a-Si₈Se₇₈Te₁₄ | r2SCAN+rVV10 (remark: a learned potential made the glass; its conductivities tend to be high) | glass-limit thermal conductivity at 300 K from Cahill's formula: 0.23 W m-1 K-1 | Cahill minimum lattice thermal conductivity κ_min at high temperature: 0.23 W m-1 K-1 | compressional wave velocity: 2.02 km/s | transverse sound speed c_T: 1.06 km/s
Mg6RhPt5 in Cmmm, -4.5% uniaxial strain along [010] | LDA (VWN) | DOS near E_F (about ±0.4 eV): 0.272 states/eV per atom
NbRh5Pt6 in Immm | r2SCAN | N(E_F): 1.23 per eV per atom
HfZr2NbN4 in P4/mmm, (110) surface, 11.2 Å film | SG4 (remark: doubtful: it includes the strain energy of another functional's geometry) | surface energy γ: 1.6 J/m²
V₂Ru₂CN₃ in Cmmm, orthorhombic, on the lattice of Ti2V2CN3 | PBEsol+DMFT | largest screened d-shell local moment in the paramagnetic phase: 0.154 μ_B | largest instantaneous d-shell magnetic moment: 1.645 μ_B | m*/m_band: 1.230
Na2CeMgTe4 in P2/m | r2SCAN+rVV10 | E_hull: 48 meV/atom | cohesive energy: 3.52 eV atom⁻¹ | D_calc: 4.91 g cm⁻³ | DFT+SOC formation energy: -1.214 eV atom⁻¹
In₈NiCa₂ in P4/mmm, tetragonal | r2SCAN | Ni quadrupolar coupling constant C_Q (absolute value): 4.27 MHz | position of the highest-frequency peak in the nickel NQR spectrum: 2.13 MHz
platinum monosulfide in P4₂/m, tetragonal | r2SCAN | κ_L along a at 300 K (BTE, r2SCAN): 33.16 W m-1 K-1 | b-axis κ_l at T = 300 K obtained by solving the BTE with the r²SCAN functional: 33.16 W m-1 K-1 | κ_L,c(300 K) from DFT (r2SCAN) + phonon BTE: 29.85 W m-1 K-1 | r2SCAN BTE mean free path Λ_50 at 50% thermal conductivity accumulation at 300 K: 151.4 nm | mean κ_lat at 300 K with no phonon–isotope scattering (r2SCAN phonon BTE): 34.64 W m-1 K-1 | four-phonon (4ph) share of scattering among the phonons responsible for heat transport at 300 K from the Peierls–Boltzmann equation in r2SCAN: 17.8 %